Simulation summary

[r²SCAN+rVV10] BaTe2 (C2/m): in-plane electron mass = 0.41 m_0, density of states effective mass for electrons = 0.56 m_0, effective density of states in the conduction band at room temperature = 1.1e+19 per cm³, energy separation between the two lowest conduction bands = 0.70 eV, hole eff. mass = 0.33 m_0, in-plane hole mass = 0.29 m_0